With DFT (r2SCAN), we obtain for HfTaW [Imma, orthorhombic] a hafnium electric field gradient (V_zz) of 1.16 ×10²¹ V/m², an asymmetry parameter of the electric field gradient at Hf of 0.48, an abs(C_Q) for Hf of 94.8 MHz, a highest zero-field quadrupole resonance frequency of the Hf nuclei of 19.8 MHz, a tantalum electric field gradient (V_zz) of -7.59 ×10²¹ V/m² and an asymmetry parameter of the electric field gradient at Ta of 0.30.
With r2SCAN+U, we obtain for LiAg3Mn2O6 [C2/m, monoclinic] a lithium electric field gradient (V_zz) of 0.01 ×10²¹ V/m², an asymmetry parameter of the electric field gradient at Li of 0.05, an abs(C_Q) for Li of 0.0098 MHz, a highest zero-field quadrupole resonance frequency of the Li nuclei of 0.0049 MHz, a manganese electric field gradient (V_zz) of 1.91 ×10²¹ V/m² and an asymmetry parameter of the electric field gradient at Mn of 0.06.
With DFT (r2SCAN), we obtain for Zr2PtBe2 [P4/mbm, tetragonal] a NN Be–Be separation of 2.23 Å, a nearest-neighbour bond length d(Pt–Be) of 2.54 Å and a nearest-neighbour bond length d(Zr–Be) of 2.60 Å.
With DFT (r2SCAN), we obtain for Ba8Pd2Pt [C2/m, monoclinic] a calculated E_gap of 0.00 eV.
With r2SCAN + SOC, we obtain for n-type carriers in monoclinic zirconia a maximum power factor per unit relaxation time (PF/τ) at 300 K of 9.6 ×10¹⁰ W/(m K² s), a maximum power factor per unit relaxation time (PF/τ) at 600 K of 24 ×10¹⁰ W/(m K² s) and a maximum power factor per unit relaxation time (PF/τ) at 900 K of 39 ×10¹⁰ W/(m K² s).
With DFT (r2SCAN), we obtain for K2SeF6 [P-3m1, trigonal] a m_h* (ab plane) of 3.6 m_0 and a m_h* (∥ c) of 23 m_0.
Calculations on a-Ge31As26S23Se20 with r2SCAN+rVV10 (remark: a learned potential made the glass) yield a mass density (ρ) of 4.099 g cm⁻³, a Young modulus of 27.990 GPa, a mean coordination number ⟨r⟩ of 2.863, an average bond length of 2.385 Å and a ΔE_f of -0.105 eV atom⁻¹.
With DFT-PBEsol, we obtain for Ca2MgIn3Zn6 [I4mm, tetragonal] an average volume per atom of 20.4 Å^3/atom.